According to SOGGA, ZrVCu2Ge4 [P4mm] has a volume of the unit cell of 118.0 Å³ and a number of atoms in the cell of 8.
According to r²SCAN, O8Sn6Ti [F-43m] has a unit-cell volume (Z = 4) of 1211 Å³.
At the rev-vdW-DF2 level, GePb [P63mc] shows a cell volume of 133.5 Å³ and a number of formula units Z of 2.
According to HISS, CaNiZnAl2 [I4mm] has a volume of the conventional unit cell of 181.7 Å³ and a number of formula units Z of 2.
According to r²SCAN, LaSiGeNbO8 [I-4m2] has a cell volume of 293.8 Å³, a number of formula units Z of 2 and a volume per atom of 12.24 Å³.
At the rev-vdW-DF2 level, Ga2In6S2Se5Te [Cm] shows a unit cell volume (32 atoms) of 915.4 Å³.
At the PBEsol level, delafossite CuGaO2 [R-3m] shows a cell volume (hexagonal axes, 12 atoms) of 130.7 Å³ and a volume per atom of 10.90 Å³.
At the PBE level, cubic perovskite LaO3Sc [Pm-3m] shows a cell volume (5 atoms) of 67.44 Å³ and a volume per atom of 13.49 Å³.
At the r2SCAN+rVV10 level, CaCdCl6Pb [P-6] shows a volume of the conventional unit cell of 201.0 Å³ and a number of formula units Z of 1.
According to r²SCAN, Ca3O4Sr [R-3m] has a volume of the unit cell (hexagonal axes) of 350.2 Å³, a number of formula units Z of 3 and a volume per atom of 14.59 Å³.
At the r²SCAN level, K3O3Ru [P42/mnm] shows a volume of the conventional unit cell (Z = 4) of 553.3 Å³.
According to r²SCAN, Fe3Si [Pm-3n] has a cell volume V of 92.88 Å³ and a number of formula units Z of 2.
According to PBEsol, In3AlSb4 [Cm] has a conventional cell volume of 529.9 Å³ and a number of formula units Z of 2.
At the r²SCAN level, Hg6S3Se2Te [R3m] shows a unit cell volume (hexagonal axes) of 1038 Å³, a number of atoms in the cell of 36 and a volume per atom of 28.82 Å³.
According to r²SCAN, antifluorite Rb2Se [Fm-3m] has a unit cell volume of 521.4 Å³ and a number of atoms in the cell of 12.
At the HSE12s level, CuSiSn2Sr [I4mm] shows a unit cell volume of 233.0 Å³ and a number of formula units Z of 2.